First-principles data

With PET-OMat-S (machine-learned potential), we obtain for Ta2AlO6 [P42/mnm, #136] a volume of the conventional unit cell of 197.6 Å³ and a number of formula units Z of 2.
Calculations on ordered PbTe0.25S0.75 [Pm-3m, #221] with DFT-LDA yield a volume of the conventional unit cell (8 atoms) of 216.4 Å³.
With r²SCAN+D3(BJ), we obtain for Ag3PO4 (silver(I) phosphate) [P-3m1, #164] a volume of the conventional unit cell of 216.7 Å³ and a number of atoms in the cell of 16.
With r²SCAN, we obtain for MgZnS2 [P3m1] a volume of the conventional unit cell (4 atoms) of 84.26 Å³.